Simulation summary

Mn4RhAu3 [I4/mmm]
functional: DFT-PBEsol
remark: not the ground state
magnetic moment per atom: 2.1 μB/atom

MoZn7 [Fm-3m, No. 225]
functional: DFT-PBEsol
magnetic moment per atom: 0.0 μB/atom

FeRhPd [P4/nmm, No. 129]
functional: DFT-r2SCAN
magnetic moment per atom: 1.2 μB/atom

CsNaTcBr6 [P-31c]
functional: r²SCAN+rVV10
magnetic moment per atom: 0.0 μB/atom

Zn2HfSnW2O12 [P21212]
functional: r²SCANh
magnetic moment per atom: 0.0 μB/atom

Ta2CrMn3 [R-3m]
functional: DFT-r2SCAN
magnetic moment per atom: 0.8 μB/atom

CoNi2 [Pnma, No. 62]
functional: DFT-r2SCAN
magnetic moment per atom: 1.1 μB/atom

pyrite-type RhSe2 [Pa-3]
functional: HSEsol
magnetic moment per atom: 0.0 μB/atom

Ta3Os2 [I4/mmm, No. 139]
functional: DFT-r2SCAN
magnetic moment per atom: 0.0 μB/atom

VCrPt6 [P4/mmm, No. 123]
functional: DFT-r2SCAN
magnetic moment per atom: 0.5 μB/atom

Y12Ni6Si [Im-3, No. 204]
functional: DFT-r2SCAN
magnetic moment per atom: 0.1 μB/atom

YZr [Pbcm, No. 57]
functional: DFT-r2SCAN
magnetic moment per atom: 0.1 μB/atom

MgMnWO6 [P42nm, No. 102]
functional: r²SCAN+U
magnetic moment per atom: 0.0 μB/atom

FePt2Ni2 [C2/m]
functional: DFT-r2SCAN
magnetic moment per atom: 1.0 μB/atom

CaCu2SiSeS3 [Cm]
functional: DFT-r2SCAN
magnetic moment per atom: 0.0 μB/atom

Cu2BeO2 [I41/acd]
functional: DFT-r2SCAN
magnetic moment per atom: 0.0 μB/atom